## K2S3O6 (space group Pnma)
DFT (r2SCAN) results
hole mass (along b): 2.3 m_e
hole mass (along c): 27 m_e

## B2 Ge1 O6 Pb1 (space group R-3)
DFT (r2SCAN) results
hole mass (in the ab plane): 2.0 m_e
hole mass (along c): 1.8 m_e

## C19H13N (space group C2/c)
r2SCAN+rVV10 results
hole mass (at 3° from a): 3.0 m_e
hole mass (along b): 17 m_e
hole mass (at 3° from the normal to the ab plane): 18 m_e

## Br2 Po1 Sr2 (space group P-3m1)
r2SCAN+rVV10 results
hole mass (in the ab plane): 0.87 m_e
hole mass (along c): 14 m_e

## Ac1 K3 Pm2 Se6 (space group C2/m)
r2SCAN+rVV10 results
hole mass (along a): 0.67 m_e
hole mass (along b): 0.68 m_e
hole mass (normal to the ab plane): 2.8 m_e

## C4H10CuN12 (space group P2_1/c)
r2SCAN+rVV10 results
hole mass (at 20° from the normal to the bc plane): 3.4 m_e
hole mass (along b): 9.8 m_e
hole mass (at 20° from c): 19 m_e

## Cs1 F8 Li1 Pu2 (space group P2/m)
DFT (r2SCAN) results
hole mass (along b): 12 m_e
hole mass (along c): 27 m_e

## KLi6IrO6 (space group R-3m)
DFT (r2SCAN) results
hole mass (in the ab plane): 12 m_e
hole mass (along c): 9.6 m_e

## Br2 Cs2 F4 Sn1 (space group I4/mmm)
r2SCAN+rVV10 results
hole mass (in the ab plane): 2.2 m_e
hole mass (along c): 1.9 m_e

## Ga1 I4 K2 Rb1 (space group P2/m)
r2SCAN+rVV10 results
hole mass (at 4° from a): 2.6 m_e
hole mass (along b): 3.1 m_e
hole mass (at 4° from the normal to the ab plane): 6.1 m_e

## FrEuCl3 (space group P4/mbm)
r2SCAN+rVV10 results
hole mass (in the ab plane): 15 m_e
hole mass (along c): 16 m_e

## K3 O12 S3 Yb1 (space group Cc)
DFT (r2SCAN) results
hole mass (at 10° from [101]): 22 m_e
hole mass (along [10−1]): 33 m_e

## Be2 H7 Li1 Na2 (space group P-42_1m)
DFT (r2SCAN) results
hole mass (in the ab plane): 7.9 m_e
hole mass (along c): 0.90 m_e

## F1 Se1 Zn1 (space group C2)
DFT (r2SCAN) results
hole mass (at 7° from a): 1.0 m_e
hole mass (along b): 2.3 m_e
hole mass (at 7° from the normal to the ab plane): 2.9 m_e

## K2SnCl2F4 (space group I4/mmm)
DFT (r2SCAN) results
hole mass (in the ab plane): 20 m_e
hole mass (along c): 5.8 m_e

## C17H13F4NOS (space group P-1)
r2SCAN+rVV10 results
hole mass (at 15° from a): 2.4 m_e
hole mass (at 7° from c): 14 m_e

## B1 Cs1 P2 Rb2 (space group C2/c)
r2SCAN+rVV10 results
hole mass (at 14° from [10−1]): 1.4 m_e
hole mass (at 15° from [101]): 2.1 m_e
hole mass (along b): 4.5 m_e

## B2 Eu2 O6 Zn1 (space group C2/m)
DFT (r2SCAN) results
hole mass (along a): 6.5 m_e
hole mass (along b): 13 m_e

## C11H16ClNO2 (space group P-1)
r2SCAN+rVV10 results
hole mass (at 3° from b): 2.4 m_e
hole mass (at 12° from the normal to the ab plane): 17 m_e
hole mass (at 8° from the normal to the bc plane): 28 m_e

## Ba1 Cu1 Lu1 S1 Se2 (space group Cmcm)
DFT (r2SCAN) results
hole mass (along a): 0.41 m_e
hole mass (along b): 1.4 m_e
hole mass (along c): 1.4 m_e

## Ba5 Pd1 Se4 (space group I4/mmm)
r2SCAN+rVV10 results
hole mass (in the ab plane): 0.19 m_e

## RaIr4S8 (space group C2/m)
DFT (r2SCAN) results
hole mass (at 14° from c): 2.4 m_e
hole mass (at 14° from the normal to the bc plane): 2.9 m_e
hole mass (along b): 3.5 m_e

## Ca1 O3 Pt1 (space group Pnma)
DFT (r2SCAN) results
hole mass (along b): 1.9 m_e
hole mass (along a): 2.8 m_e
hole mass (along c): 3.3 m_e

## Cs4Ga5Al (space group C2)
DFT (r2SCAN) results
hole mass (at 21° from [101]): 1.2 m_e
hole mass (along b): 4.1 m_e
hole mass (at 2° from [10−1]): 7.1 m_e

## F7 Hg2 K1 Rb2 (space group I4/mmm)
DFT (r2SCAN) results
hole mass (in the ab plane): 1.2 m_e

## Ho2 Na3 Pr1 Se6 (space group C2/m)
r2SCAN+rVV10 results
hole mass (along a): 0.70 m_e
hole mass (along b): 0.70 m_e
hole mass (normal to the ab plane): 1.8 m_e

## Cl4 H1 V1 (space group C2/c)
r2SCAN+U+rVV10 results
hole mass (at 19° from c): 2.1 m_e
hole mass (at 19° from the normal to the bc plane): 3.1 m_e

## F3 O3 V2 (space group P1)
r2SCAN+U results
hole mass (at 5° from c): 5.3 m_e

## H1 I1 Te1 Th1 (space group R3m)
r2SCAN+rVV10 results
hole mass (in the ab plane): 0.80 m_e
hole mass (along c): 1.9 m_e

## La6 Mo1 O12 (space group R-3)
DFT (r2SCAN) results
hole mass (in the ab plane): 4.5 m_e
hole mass (along c): 10 m_e

## Mn(OH)Br (space group P63mc)
r2SCAN+U+rVV10 results
hole mass (in the ab plane): 1.4 m_e

## H5 Nb1 Sr1 (space group Pnnm)
DFT (r2SCAN) results
hole mass (along a): 0.96 m_e
hole mass (along c): 1.9 m_e
hole mass (along b): 24 m_e